Calculated properties

crystal & symmetry & method & result \\
\hline
FrNiI3 & P6_3/mmc, No. 194 & r2SCAN+U+rVV10 & unit cell volume (10 atoms) 377.7 Å³ \\
GaBNP & P3m1, No. 156 & r2SCAN-L & cell volume V 47.41 Å³; number of formula units Z 1 \\
RhCo2Ni9 & P4/mmm, No. 123 & DFT (PBEsol) & unit-cell volume 128.4 Å³; number of atoms in the cell 12 \\
KVBr6 & F-43m, No. 216 & hybrid DFT (HSE06) & cell volume V (Z = 4) 1146 Å³ \\